Crystal; Space group; Functional; Result
monoclinic C2H13B11KNO; C2/m, monoclinic; r2SCAN+rVV10; "50 K vibrational entropy 32 J/(mol K); 100 K vibrational entropy 78 J/(mol K); 200 K vibrational entropy 157 J/(mol K); 298 K vibrational entropy 241 J/(mol K); 600 K vibrational entropy 505 J/(mol K); 1000 K vibrational entropy 777 J/(mol K)"
rhombohedral SrAg9Sn2; R-3m, rhombohedral; r2SCAN; "E above hull 105 meV/atom; E_coh 2.90 eV atom⁻¹; N(E_F) 0.28 per eV per atom; Sommerfeld parameter γ from the bare DOS at E_F 7.9 mJ/(mol K²); D_calc 8.63 g cm⁻³; energy of formation including the spin-orbit interaction -0.053 eV atom⁻¹"
monoclinic Pd2ZnSi2; C2/m, monoclinic; r2SCAN; "E above hull 87 meV/atom; E_coh 4.16 eV atom⁻¹; N(E_F) 0.29 per eV per atom; Sommerfeld parameter γ from the bare DOS at E_F 3.40 mJ/(mol K²); D_calc 6.95 g cm⁻³"
tetragonal Ga14AlSn; P4/mmm, tetragonal; r2SCAN; "E above hull 161 meV/atom; E_coh 2.75 eV atom⁻¹; N(E_F) 0.40 per eV per atom; Sommerfeld parameter γ from the bare DOS at E_F 15.0 mJ/(mol K²); D_calc 6.33 g cm⁻³; energy of formation including the spin-orbit interaction 0.163 eV atom⁻¹"
fergusonite YNbO4; C2/c; r2SCAN; "direction-averaged CLTE at 300 K 8.587 ppm/K; Grüneisen parameter at 300 K 1.507; C_p at 300 K 114.66 J/(mol K); third-law entropy at 298.15 K 110.88 J/(mol K)"
cubic Yb4Bi3; I-43d, cubic; r2SCAN+rVV10; "E above hull 0.0 meV/atom; E_coh 3.44 eV atom⁻¹; N(E_F) 2.06 per eV per atom; Sommerfeld parameter γ from the bare DOS at E_F 33.95 mJ/(mol K²); D_calc 10.45 g cm⁻³; energy of formation including the spin-orbit interaction -1.043 eV atom⁻¹"
monoclinic NiPt3Al; Cm, monoclinic; PBEsol+DMFT; linear specific heat coefficient γ 17.170 mJ/(mol K²)
monoclinic Au5InSb2; P21/m, monoclinic; r2SCAN; "E above hull 100 meV/atom; E_coh 3.07 eV atom⁻¹; N(E_F) 0.29 per eV per atom; Sommerfeld parameter γ from the bare DOS at E_F 5.44 mJ/(mol K²); D_calc 12.59 g cm⁻³; energy of formation including the spin-orbit interaction 0.011 eV atom⁻¹"
Sc2Rh2Ga3; C2/m; r2SCAN; "E above hull 54 meV/atom; E_coh 4.77 eV atom⁻¹; N(E_F) 0.46 per eV per atom; Sommerfeld parameter γ from the bare DOS at E_F 7.56 mJ/(mol K²); D_calc 7.17 g cm⁻³"
orthorhombic PrPd2Al; Pnma, orthorhombic; r2SCAN; "E above hull 0.0 meV/atom; N(E_F) 0.48 per eV per atom; Sommerfeld parameter γ from the bare DOS at E_F 4.48 mJ/(mol K²); D_calc 8.07 g cm⁻³"
monoclinic KAlBi; C2/m, monoclinic; PET-MAD, harmonic, on a structure that the potential relaxed and DFT didn't; "upper-to-lower edge frequency ratio of the lowest phonon band gap (machine-learning potential, 1 if no gap) 1.15; vibrational zero-point energy calculated with a machine learning force field 24.7 meV/atom; harmonic lattice entropy at 298 K from ML force field phonons 125.7 J/(mol K)"
cubic La2TiGe6; Fm-3m, cubic; r2SCAN; "E above hull 136 meV/atom; E_coh 4.53 eV atom⁻¹; N(E_F) 0.64 per eV per atom; Sommerfeld parameter γ from the bare DOS at E_F 13.59 mJ/(mol K²); D_calc 6.75 g cm⁻³"